Computed values

PbCd2STe2 in P3m1, neutral S vacancy, 24-atom cell by DD-PBE0 → theoretical largest eigenvalue gap in the neighborhood of the Fermi level 0.865 eV, theoretical occupied-unoccupied gap 0.865 eV
YK3B2O6 in Pnnm by MS0 → theoretical largest eigenvalue gap in the neighborhood of the Fermi level 3.752 eV, theoretical occupied-unoccupied gap 3.752 eV